Computed values

| crystal | symmetry | method | resistivity times mean free path along worst axis [×10⁻¹⁶ Ω m²] |
|---|---|---|---|
| Y12Cu5Al | #71 | DFT-r2SCAN | 42.8 |
| LaYRh2Ge4 | #71 | DFT-r2SCAN | 73.8 |
| Sc2MgC | #194 | DFT-r2SCAN | 75.4 |
| CaPtAg | #74 | DFT-r2SCAN | 20.0 |